[HSE06] ZB gallium(III) arsenide, Be(Ga)–O(As): binding energy of the complex for E_F at the VBM (energy released on pairing) = 0.61 eV, binding energy of the complex for E_F at midgap (energy released on pairing) = 0.61 eV, binding energy of the complex for neutral pair from neutral constituents (energy released on pairing) = 1.66 eV
[HSE06] β-gallium(III) oxide in C2/m, no. 12, S(O)–V(Ga) (remark: S_O–v_Ga(+5) may not be converged; S_O–v_Ga can rearrange into a lower defect; S_O(+4) may not be converged; the host may rearrange around S_O(+4); v_Ga(+1) can rearrange into a lower defect; the host may rearrange around v_Ga(+1); v_Ga can rearrange into a lower defect): binding energy of the complex for (S(O)–V(Ga))^+5 formed from S(O)^+4 + V(Ga)^+1 (energy released on pairing) = 7.35 eV